1. C2/c GdNbO4(010) on I41/amd ZrSiO4(110): r2SCAN+rVV10 with HSE06 band edges (remark: 4f levels left out) valence offset (film less substrate) 0.20 eV, conduction offset (film less substrate) -1.10 eV
2. triclinic Li8TaO6 (#2): r²SCAN rms displacement at 298 K (Li, a) 0.110 Å, rms displacement at 298 K (Li, b) 0.112 Å, rms displacement at 298 K (Li, c) 0.108 Å, rms displacement at 298 K (Ta, a) 0.062 Å, rms displacement at 298 K (Ta, b) 0.058 Å, rms displacement at 298 K (Ta, c) 0.059 Å